DFT results

With r²SCAN, we obtain for Ag₂AlBO₄ (space group P4̄2m) a volume of the conventional unit cell of 86.48 Å³ and a number of formula units Z of 1.
Calculations on Au2Zr6N5 (space group R-3m) with r²SCAN yield a volume of the unit cell (hexagonal axes) of 542.9 Å³ and a number of atoms in the cell of 39.
With rev-vdW-DF2, we obtain for CsLiO (space group P4/nmm) a unit cell volume (Z = 2) of 107.5 Å³.
Calculations on NiFeZr₈Ru₇Te₈ (space group F4̄3m) with r2SCAN+rVV10 yield a volume of the conventional unit cell of 1962 Å³ and a number of atoms in the cell of 100.
With rev-vdW-DF2, we obtain for MgTaAu₂ (space group I4/mmm) a unit-cell volume of 140.6 Å³ and a number of formula units Z of 2.
With r²SCAN, we obtain for ScMg₂Au₃ (space group P3̄m1) a conventional cell volume of 217.6 Å³ and a number of atoms in the cell of 12.
Calculations on MnPt₉Au₂ (space group P4/mmm) with LDA yield a unit cell volume (12 atoms) of 178.3 Å³ and a volume per atom of 14.86 Å³.
With r²SCAN, we obtain for Na4Mg2SeS3 (space group Amm2) a unit cell volume (20 atoms) of 507.8 Å³.